Simulation summary

DFT-r2SCAN gives Sb-121 Moessbauer spectrometry of MgSc4C2Sb [#187] an antimony isomer shift referenced to InSb of -0.71 mm/s, a Mössbauer quadrupole coupling of antimony of 15.26 mm/s, a principal component of the electric field gradient at the antimony site of -34.8 ×10²¹ V/m² and an EFG asymmetry (Sb) of 0.00.

r2SCAN with HSE06's shift predicts that In0.67Hf0.19Zn0.14O1.525 glass (remark: a learned potential made the glass) has a refractive index at a wavelength of 633 nm of 2.092.

DFT-r2SCAN predicts that CaHfNi2 [P4/mmm] has a 5d-projected electron count per Hf site in the occupied bands of 3.3, an EF-referenced center of mass of the occupied Hf 5d partial DOS of -2.58 eV, a 3d-projected electron count per Ni site in the occupied bands of 8.9 and an EF-referenced center of mass of the occupied Ni 3d partial DOS of -1.91 eV.

DFT-r2SCAN gives PaNa3F8 [#221] an E above hull of 0.0 meV per atom, a cohesive energy (E_coh) of 5.00 eV per atom, a crystallographic density Dx of 4.72 g/cm^3 and a heat of formation with spin-orbit effects included of -3.620 eV per atom.

DFT-r2SCAN predicts that cubic GaLaO3 has an E_f of -2.93 eV per atom.

DFT-r2SCAN gives PtPd4Sc [#65] a volume-normalised absorption cross-section of a small spherical particle in water over 400–700 nm of 12 μm²/μm³ and a volume-normalised absorption cross-section of a small spherical particle in water over 700–1350 nm of 4.4 μm²/μm³.

DFT-r2SCAN predicts that NbYGe [#129] has a net spin moment of 0.23 μB/atom.

DFT-r2SCAN predicts that InSc2Ge [#11] has an Im ε_inter at ħω = 0.5 eV of 35, an Im ε_inter at ħω = 0.75 eV of 30, an Im ε_inter at ħω = 1 eV of 19, an Im ε_inter at ħω = 1.25 eV of 15, an Im ε_inter at ħω = 1.5 eV of 13 and an Im ε_inter at ħω = 2 eV of 16.

DFT-r2SCAN predicts that Mn3Ca8N8 [#12] has a μ0M of 0.038 T and a DOS spin polarization at EF of -99 %.

DFT-r2SCAN gives Rh4IrIn5 [P4/mmm] a shortest Rh–In distance of 2.77 angstrom and a shortest Ir–In distance of 2.80 angstrom.

r2SCAN with HSE06 band edges gives the In_Cd defect in CdNaAs [#62] (at the chemical potential limit most favorable to the defect) a ΔHf (EF = E_VBM + Eg/2) of -0.17 eV.

DFT-r2SCAN predicts that Ga3Zn3Ta [#166] has an average interband dielectric loss factor ε″ over the 800–2500 nm band of 21.

SevenNet-l3i5 (machine-learned potential) gives CaMgSe2 [R-3m] an E_f of -1.60 eV per atom.

r2SCAN+U ΔSCF, scaled to measurement predicts that GdLiSi2N4 [#82] has a Ce³⁺ 4f→5d_1 excitation energy of 2.81 eV and a Ce³⁺ 5d → 4f emission band position of 2.67 eV.

the study of adsorption in HSE06+D4 (starting from r2SCAN's structures) gives a (001) slab of GaTa5B2 [#140] a ΔE_H* (HSE06+D4) of -1.42 eV, an energy of adsorption of OH from the D4-corrected HSE06 hybrid functional of -2.62 eV and a hydrogen adsorption energy minus OH adsorption energy from HSE06 with the D4 dispersion correction of 1.20 eV.

HSE06+D3 predicts that O [#67] has a lowest optical phonon frequency at Γ (imaginary shown as negative) of 61.71 1/cm.